formula  space group  method  result
Cs3Au2Br7  I4/mmm, tetragonal  r²SCAN+rVV10  Au-5d N(EF) per eV per Au atom 0.26; Br-4p N(EF) per eV per Br atom 0.13
Ti5Pd6Al  Immm, orthorhombic  DFT-r2SCAN  Ti-3d N(EF) per eV per Ti atom 1.19; Pd-4d N(EF) per eV per Pd atom 0.34; Al-3p N(EF) per eV per Al atom 0.33
Y2Cu3Ga4Al  P-4m2  DFT-r2SCAN  Y-4d N(EF) per eV per Y atom 0.59; Cu-3d N(EF) per eV per Cu atom 0.10; Ga-4s N(EF) per eV per Ga atom 0.028; Ga-4p N(EF) per eV per Ga atom 0.30; Al-3p N(EF) per eV per Al atom 0.15
La6InSb2Te3  C2/m, monoclinic  r²SCAN+rVV10  La-5d N(EF) per eV per La atom 0.51; La-4f N(EF) per eV per La atom 0.079; In-5s N(EF) per eV per In atom 0.002; In-5p N(EF) per eV per In atom 0.56; Sb-5s N(EF) per eV per Sb atom 0.001; Sb-5p N(EF) per eV per Sb atom 0.070
CaMnSb3  Pbcm, orthorhombic  DFT-r2SCAN  Ca-3d N(EF) per eV per Ca atom 0.22; Mn-3d N(EF) per eV per Mn atom 0.17; Sb-5s N(EF) per eV per Sb atom 0.015; Sb-5p N(EF) per eV per Sb atom 0.22
SrLa3Mn4O12  Im-3m  r²SCAN+U  Sr-4d N(EF) per eV per Sr atom 0.002; La-5d N(EF) per eV per La atom 0.002; La-4f N(EF) per eV per La atom 0.001; Mn-3d N(EF) per eV per Mn atom 0.21; O-2p N(EF) per eV per O atom 0.049
Zr6O  Pnma, orthorhombic  DFT-r2SCAN  Zr-4d N(EF) per eV per Zr atom 0.82; O-2p N(EF) per eV per O atom 0.031
MgHfPdPt  F-43m, cubic  DFT-r2SCAN  Hf-5d N(EF) per eV per Hf atom 0.82; Pd-4d N(EF) per eV per Pd atom 0.24; Pt-5d N(EF) per eV per Pt atom 0.27
Y10FeAl3  P63/mmc, hexagonal  DFT-r2SCAN  Y-4d N(EF) per eV per Y atom 0.75; Fe-3d N(EF) per eV per Fe atom 0.46; Al-3p N(EF) per eV per Al atom 0.36
NiRuSn4  I4/mcm  DFT-r2SCAN  Ni-3d N(EF) per eV per Ni atom 0.62; Ru-4d N(EF) per eV per Ru atom 0.62; Sn-5s N(EF) per eV per Sn atom 0.048; Sn-5p N(EF) per eV per Sn atom 0.23
Co4Ir3  I4/mmm, tetragonal  DFT-r2SCAN  Co-3d N(EF) per eV per Co atom 0.96; Ir-5d N(EF) per eV per Ir atom 0.81
ZrGa3  Pm-3m, cubic  DFT-r2SCAN  Zr-4d N(EF) per eV per Zr atom 0.50; Ga-4s N(EF) per eV per Ga atom 0.10; Ga-4p N(EF) per eV per Ga atom 0.19
Hf4NiGe4  C2/m  DFT-r2SCAN  Hf-5d N(EF) per eV per Hf atom 0.70; Ni-3d N(EF) per eV per Ni atom 0.83; Ge-4s N(EF) per eV per Ge atom 0.011; Ge-4p N(EF) per eV per Ge atom 0.12
Mn2NbAl  P4/mmm, tetragonal  DFT-r2SCAN  Mn-3d N(EF) per eV per Mn atom 0.55; Nb-4d N(EF) per eV per Nb atom 0.51; Al-3p N(EF) per eV per Al atom 0.19
Ba2Pd6SnB  R-3m, rhombohedral  DFT-r2SCAN  Ba-5d N(EF) per eV per Ba atom 0.50; Pd-4d N(EF) per eV per Pd atom 0.32; Sn-5s N(EF) per eV per Sn atom 0.031; Sn-5p N(EF) per eV per Sn atom 1.08; B-2p N(EF) per eV per B atom 0.57
Ge2VSe4  R-3m  r²SCAN+rVV10  Ge-4s N(EF) per eV per Ge atom 0.099; Ge-4p N(EF) per eV per Ge atom 0.058; V-3d N(EF) per eV per V atom 1.00; Se-4p N(EF) per eV per Se atom 0.20
SrCa2Pd2  C2/c, monoclinic  DFT-r2SCAN  Sr-4d N(EF) per eV per Sr atom 0.56; Ca-3d N(EF) per eV per Ca atom 0.39; Pd-4d N(EF) per eV per Pd atom 0.096
V5W2Cr2  P-1  DFT-r2SCAN  V-3d N(EF) per eV per V atom 0.98; W-5d N(EF) per eV per W atom 0.38; Cr-3d N(EF) per eV per Cr atom 0.56
Pt4SnSi  R-3m  DFT-r2SCAN  Pt-5d N(EF) per eV per Pt atom 0.11; Sn-5s N(EF) per eV per Sn atom 0.039; Sn-5p N(EF) per eV per Sn atom 0.21; Si-3p N(EF) per eV per Si atom 0.16
Sc4Ir3Al16  P4/mmm, tetragonal  DFT-r2SCAN  Sc-3d N(EF) per eV per Sc atom 0.38; Ir-5d N(EF) per eV per Ir atom 0.19; Al-3p N(EF) per eV per Al atom 0.14
Zr4RhCu  Cmmm, orthorhombic  DFT-r2SCAN  Zr-4d N(EF) per eV per Zr atom 0.49; Rh-4d N(EF) per eV per Rh atom 0.33; Cu-3d N(EF) per eV per Cu atom 0.062
LaIrIn2Bi  P4/mmm, tetragonal  r²SCAN+rVV10  Bi-6p N(EF) per eV per Bi atom 1.26
SrZnSn  P63/mmc  DFT-r2SCAN  Sr-4d N(EF) per eV per Sr atom 0.24; Zn-3d N(EF) per eV per Zn atom 0.001; Sn-5s N(EF) per eV per Sn atom 0.001; Sn-5p N(EF) per eV per Sn atom 0.061
Nb5Ir  Cmmm, orthorhombic  DFT-r2SCAN  Nb-4d N(EF) per eV per Nb atom 0.63; Ir-5d N(EF) per eV per Ir atom 0.47
K3Ag2MnBr9  P-3m1  r²SCAN+U+rVV10  Ag-4d N(EF) per eV per Ag atom 0.51; Mn-3d N(EF) per eV per Mn atom 0.13; Br-4p N(EF) per eV per Br atom 0.29
AgBiZnO4  Imma, orthorhombic  DFT-r2SCAN  Ag-4d N(EF) per eV per Ag atom 0.32; Bi-6s N(EF) per eV per Bi atom 0.001; Bi-6p N(EF) per eV per Bi atom 0.002; Zn-3d N(EF) per eV per Zn atom 0.010; O-2p N(EF) per eV per O atom 0.061
Mg14TiCu  P-6m2  DFT-r2SCAN  Ti-3d N(EF) per eV per Ti atom 1.77; Cu-3d N(EF) per eV per Cu atom 0.049
TaWTe4  Cm, monoclinic  r²SCAN+rVV10  Ta-5d N(EF) per eV per Ta atom 0.57; W-5d N(EF) per eV per W atom 0.60; Te-5s N(EF) per eV per Te atom 0.011; Te-5p N(EF) per eV per Te atom 0.26
Y4PSe3  Cmmm, orthorhombic  DFT-r2SCAN  Y-4d N(EF) per eV per Y atom 0.64; P-3p N(EF) per eV per P atom 0.050; Se-4p N(EF) per eV per Se atom 0.069
NiPt5  C2/m, monoclinic  DFT-r2SCAN  Ni-3d N(EF) per eV per Ni atom 0.55; Pt-5d N(EF) per eV per Pt atom 0.90
CaScAu4Al2  R-3m  DFT-r2SCAN  Ca-3d N(EF) per eV per Ca atom 0.32; Sc-3d N(EF) per eV per Sc atom 0.79; Au-5d N(EF) per eV per Au atom 0.076; Al-3p N(EF) per eV per Al atom 0.41
Sr3BiO6  R-3, rhombohedral  DFT-r2SCAN  Sr-4d N(EF) per eV per Sr atom 0.063; Bi-6s N(EF) per eV per Bi atom 0.001; Bi-6p N(EF) per eV per Bi atom 0.003; O-2p N(EF) per eV per O atom 1.11